DFT-LDA run on tetradymite-type Sb2SeTe2 (R-3m) finished: volume of the conventional unit cell (hexagonal axes, Z = 3) = 442.5 Å³
MACE-MPA-0 (machine-learned potential) run on tetragonal In3Hf5 (P4/mmm) finished: volume of the conventional unit cell = 177.5 Å³, number of formula units Z = 1
DFT (PBEsol) run on chalcopyrite zinc tin antimonide finished: volume of the conventional unit cell (Z = 4) = 496.3 Å³
rev-vdW-DF2 run on monoclinic GaTlCl6 (C2) finished: volume of the conventional unit cell (Z = 2) = 409.8 Å³
r2SCAN meta-GGA run on MgTiCu2 (I4/mmm) finished: volume of the conventional unit cell (16 atoms) = 231.5 Å³, volume per atom = 14.47 Å³
EAM (force field) run on D022 Ni3Ta finished: volume of the conventional unit cell (8 atoms) = 94.83 Å³
r2SCAN meta-GGA run on trigonal TlCs2I3 (P-3m1) finished: volume of the conventional unit cell (Z = 1) = 320.8 Å³, volume per atom = 53.46 Å³
DFT (PBEsol) run on GeSe2 (P41212) finished: volume of the conventional unit cell (Z = 4) = 314.7 Å³
DFT (PBE) run on orthorhombic BeCrGdB6 (Imm2) finished: volume of the conventional unit cell (Z = 2) = 161.3 Å³
r2SCAN+rVV10 run on tetragonal Zn3S2F2 (P4_2/nmc) finished: volume of the conventional unit cell (Z = 2) = 219.0 Å³
r2SCAN meta-GGA run on L10 AuCu finished: volume of the conventional unit cell = 29.13 Å³, number of atoms in the cell = 2
r2SCAN meta-GGA run on Ba2Y8Fe13 (P-3m1) finished: volume of the conventional unit cell = 533.1 Å³, number of atoms in the cell = 23
r2SCAN meta-GGA run on trigonal Hg2PbFr3F9 (P-3m1) finished: volume of the conventional unit cell (15 atoms) = 309.4 Å³
PBE+D3(BJ) run on fluorite-type barium chloride finished: volume of the conventional unit cell = 390.3 Å³, number of formula units Z = 4
SevenNet-l3i5 (machine-learned potential) run on orthorhombic Co2Ti3Si3 (Cmcm) finished: volume of the conventional unit cell (Z = 4) = 434.7 Å³, volume per atom = 13.58 Å³
r2SCAN meta-GGA run on Cu2MgO4 (I41/amd) finished: volume of the conventional unit cell (Z = 4) = 314.6 Å³